When HfTiPd2W2 (space group Imm2) is calculated with PBEsol, the DOS near EF (about ±0.2 eV) is 1.034 states/eV per atom.